## MgP2 in P2_1/c, #14
r²SCAN results
elastic shear modulus: 23.7 GPa
Young's modulus E: 62.1 GPa
ν: 0.31
density: 2.06 g/cm^3
hydrostatic bulk modulus: 54.3 GPa
universal anisotropic index: 0.64

## CaIrGe2 in Cmcm, #63
r²SCAN results
plasma energy: 4.50 eV
root-mean-square Fermi velocity: 6.02 ×10⁵ m/s
figure of merit ρ_0λ: 15.3 ×10⁻¹⁶ Ω m²
minimum unscreened plasma frequency: 3.48 eV
maximum plasma frequency: 5.30 eV
ρλ along the most favorable axis: 11.8 ×10⁻¹⁶ Ω m²

## Y4N2SeS2 in C2/m, at 300 K
r²SCAN results
lattice thermal conductivity: 7.3 W/m·K
κ_lat without phonon-isotope scattering: 7.4 W/m·K
κ_L at 100 nm grain size: 4.6 W/m·K
lattice component of thermal diffusivity: 4.4 mm²/s
ρc_v: 1.65 MJ/(m³ K)
heat-capacity-weighted anharmonic linewidth (% of frequency): 1.1

## CuAu-ordered InGaP2
r²SCAN results
largest component of the Pockels tensor: 2.13 pm/V
maximum electro-optic figure of merit n³r: 64.0 pm/V
largest n³r divided by the dielectric constant along the field: 5.21 pm/V

## ScAgZrS4 in Imma, #74
GGA-PBEsol results
bulk modulus: 80 GPa

## Zr2SOH2Br2 in Pm, #6
HSE06+D3 results
calculated minimum vertical band gap: 3.615 eV
50th-percentile optical transition energy: 7.090 eV

## Zr2VMnGe2 in P-4m2
PET-OMat-S (machine-learned potential) results
remark: without LO-TO splitting
highest optical phonon frequency at Γ: 317 1/cm

## PtSi in Cmcm, #63
PBEsol + SOC results
phonon energy at which the cumulative resistivity at 77 K reaches 50% of its total: 8.6 meV

## CaMg2Au in Cmcm, (001) surface, ending in Mg over CaAu
r²SCAN results
electron work function: 3.29 eV

## NaHg2AlO4 in P2/c
r²SCAN results
formation energy from the elements: -1.55 eV atom⁻¹

## Pb2TeO5 in C2/c, #15
r²SCAN results
root-mean-square displacement of lead atoms along a at 298 K: 0.103 Å
√⟨u_b²⟩ of Pb at 298 K: 0.103 Å
square root of the c-axis mean-square displacement (MSD) of Pb at 298 K: 0.089 Å
root-mean-square displacement of tellurium atoms along a at 298 K: 0.078 Å
√⟨u_b²⟩ of Te at 298 K: 0.073 Å
square root of the c-axis mean-square displacement (MSD) of Te at 298 K: 0.067 Å

## Au4In in I4/m, #87
GGA-PBEsol results
C33: 166.8 GPa
C44: 37.59 GPa
ν_VRH: 0.429
longitudinal acoustic velocity (polycrystalline average): 3.228 km/s
polycrystalline shear wave velocity: 1.141 km/s
θ_D^el: 148.1 K